At the HSE06 level, MnNi2Bi3S6 (C2/m) (remark: doubtful) shows a volume of 21 Å^3/atom.
According to r²SCAN+rVV10, PbInI$_2$Cl (Cmcm) has a nearest-neighbour Pb–Cl distance of 2.92 angstrom, a nearest-neighbour In–Cl distance of 3.14 angstrom and a nearest-neighbour Pb–I distance of 3.21 angstrom.
At the r²SCAN+rVV10 and r²SCAN level, magnesium mercury telluride (MgHg$_2$Te$_3$) (Cc) (remark: signs depend on the cell's orientation) shows a piezoelectric polarisation per unit strain, e$_{11}$ of 0.08 C m⁻², a piezoelectric polarisation per unit strain, e$_{12}$ of -0.07 C m⁻², a piezoelectric polarisation per unit strain, e$_{13}$ of 0.00 C m⁻², a piezoelectric polarisation per unit strain, e$_{15}$ of 0.06 C m⁻², a piezoelectric polarisation per unit strain, e$_{24}$ of 0.09 C m⁻² and a piezoelectric polarisation per unit strain, e$_{26}$ of -0.07 C m⁻².
According to r²SCAN+U shifted to the HSE06 gap, CoSb2O4 (P42/m) has a n$_∞$ of 2.13, a high-frequency dielectric constant ε$_∞$ of 4.53, a refractive index at 589 nm of 2.22, a birefringence in the long-wavelength limit of 0.045, a birefringence at 589 nm of 0.055 and a ν$_d$ of 17.
According to r²SCAN+rVV10, GeI3Cl (Pmn21) has a Ge 4s orbital occupancy per atom of 1.3, an occupied Ge 4s band centre relative to the VBM of -9.53 eV, a Ge 4p orbital occupancy per atom of 2.2, an I 5p orbital occupancy per atom of 5.1, an occupied I 5p band centre relative to the VBM of -1.48 eV and a Cl 3p orbital occupancy per atom of 5.3.
At the r2SCAN level, Ni4GaSb12 (Im-3) shows a second-order elastic constant C$_{11}$ of 144 GPa, a second-order elastic constant C$_{12}$ of 47.4 GPa and a second-order elastic constant C$_{44}$ of 26.1 GPa.
According to HSE06, diffusion of interstitial F in polar orthorhombic hafnium oxide (Pca2$_1$) (q=-1) has a migration energy along [1 0 0] of 0.84 eV.
According to optB88-vdW, In$_2$Ga$_3$BN$_6$ (Pmm2) has a m$_h$* (harmonic average over directions) of 0.268 m₀.
According to r²SCAN+U+rVV10 shifted to the HSE06 gap, ordered K$_{0.5}$Na$_{0.5}$MnCl$_3$ (C2/c) has a n$_∞$ of 1.62, a high-frequency dielectric constant ε$_∞$ of 2.63, a refractive index at 589 nm of 1.64, a birefringence in the long-wavelength limit of 0.016, a birefringence at 589 nm of 0.018 and a ν$_d$ of 41.
At the r²SCAN with HSE06 band edges level, N$_{\mathrm{O}}$ in Sc$_6$TeO$_{12}$ (R-3) (18f site at (0.03, 0.19, 0.88)) (remark: further charges may be stable) shows a PL band width W(300 K) for electron capture by the 0 state of 0.73 eV.
At the r2SCAN level, thulium platinum silicide (TmPt$_2$Si$_2$) (I4/mmm) shows an interband part of Im ε(ω) at a photon energy of 3 eV of 11 and an interband part of Im ε(ω) at a photon energy of 5 eV of 7.7.
According to r²SCAN + spin-orbit coupling, Fe$_2$RhPt$_3$ intermetallic (Cmmm) has a MCA constant of 5.69 MJ/m³, a magnetocrystalline anisotropy (MCA) of 1.5 meV per magnetic atom, a μ₀H_a of 12 T, a magnetic hardness parameter κ of 2.28, an upper bound on (BH)_max of 273 kJ/m³ and a total spin magnetisation (μ₀M_spin) of 1.17 T.